compound	space group	theory	volume after relaxation with a machine-learning interatomic potential instead of DFT [Å³ per atom]	MLIP formation energy (MLIP-relaxed structure, no DFT relaxation) [eV per atom]	ΔE_MLIP vs. competing phases (MLIP-relaxed, not DFT-relaxed) [meV atom⁻¹]
LiZrSn	F-43m	a learned potential, on a structure that the potential relaxed and DFT didn't	19.59	-0.133	439
Pt4ZnAlSi	P4/mmm	a learned potential, on a structure that the potential relaxed and DFT didn't	14.58	-0.684	87
Ca4CrSiN6	Cm	a learned potential, on a structure that the potential relaxed and DFT didn't	14.53	-1.009	101
Zr4AlSi4	C2/m	a learned potential, on a structure that the potential relaxed and DFT didn't	17.14	-0.857	4
Hf2IrSi	Amm2	a learned potential, on a structure that the potential relaxed and DFT didn't	17.87	-0.887	76
Li2SrPtBe2	P-3m1	a learned potential, on a structure that the potential relaxed and DFT didn't	18.32	-0.274	92
CsK2Co2O5	R32	a learned potential, on a structure that the potential relaxed and DFT didn't	17.23	-1.411	59
Ba3Fe2RuO9	P-3m1	a learned potential, on a structure that the potential relaxed and DFT didn't	12.54	-2.206	16
ZrIrGa	F-43m	a learned potential, on a structure that the potential relaxed and DFT didn't	19.36	-0.607	295
Ba3BeVO6	P21	a learned potential, on a structure that the potential relaxed and DFT didn't	16.08	-2.910	95
Sc2Tc3Co	P63/mmc	a learned potential, on a structure that the potential relaxed and DFT didn't	15.91	-0.275	15
YNb2H3	P4/nmm	a learned potential, on a structure that the potential relaxed and DFT didn't	11.95	-0.413	70
Ni3Be2Si3	R3m	a learned potential, on a structure that the potential relaxed and DFT didn't	11.46	-0.390	32
SrLaPt2	P21/m	a learned potential, on a structure that the potential relaxed and DFT didn't	25.32	-0.944	-20
K3NiGeO5	Pc	a learned potential, on a structure that the potential relaxed and DFT didn't	17.90	-1.729	34
CsZr2Ti2N5	R-3m	a learned potential, on a structure that the potential relaxed and DFT didn't	12.64	-1.380	133